* Zr2Pd2Cu2GaAl in P-4m2, tetragonal: DFT-r2SCAN energy above hull 54 meV/atom, cohesive energy 4.81 eV/atom, states at Fermi level 0.35 per eV per atom, unenhanced Sommerfeld coefficient 6.64 mJ/(mol K²), density 8.16 g/cm³
* ZrVSn intermetallic in P4/nmm, tetragonal, with the lattice vectors of ZrTiSn: PBEsol+DMFT electronic heat capacity coefficient γ 6.171 mJ/(mol K²)
* Ba2SrAu2Al2O5 in I212121, element: Au: r2SCAN, harmonic, at constant volume harmonic heat capacity at 298 K by r2SCAN 245 J/(mol K)
* La4O in Pm-3m: DFT-PBEsol lowest optical phonon at the zone centre (negative if imaginary) 77.61 cm⁻¹, mean linear thermal expansion coefficient at 300 K 10.65 10⁻⁶/K, mean Grüneisen parameter at 300 K 1.103, heat capacity at constant pressure at 300 K 124.60 J/(mol K), entropy at 298.15 K 222.35 J/(mol K)
* 211 MAX phase Nb2AlC: PBEsol+DMFT electronic heat capacity coefficient γ 4.412 mJ/(mol K²); vs lab value: Sommerfeld coefficient = 6 mJ/(mol K²) (MAX phase, low-temperature heat capacity)
* TlAg2AsSe4 in I222: r2SCAN+rVV10 energy above hull 23 meV/atom, cohesive energy 2.99 eV/atom, states at Fermi level 0.02 per eV per atom, unenhanced Sommerfeld coefficient 0.40 mJ/(mol K²), density 6.52 g/cm³, formation energy with spin-orbit coupling -0.153 eV/atom
* La2ScRh4Sb3 in P-4m2: DFT-r2SCAN energy above hull 44 meV/atom, cohesive energy 5.14 eV/atom, states at Fermi level 0.63 per eV per atom, unenhanced Sommerfeld coefficient 14.9 mJ/(mol K²), density 8.46 g/cm³, formation energy with spin-orbit coupling -1.006 eV/atom
* CrPdPt3 intermetallic in C2/m, monoclinic: DFT-r2SCAN energy above hull 57 meV/atom, cohesive energy 5.14 eV/atom, states at Fermi level 0.90 per eV per atom, unenhanced Sommerfeld coefficient 10.60 mJ/(mol K²), density 16.64 g/cm³, formation energy with spin-orbit coupling -0.206 eV/atom